{"compound": "Ta2NbPd6Al3", "space_group": "Cmmm", "method": "DFT-r2SCAN", "Ta–neighbour distance averaged over the 12 closest atoms [angstrom]": 2.875}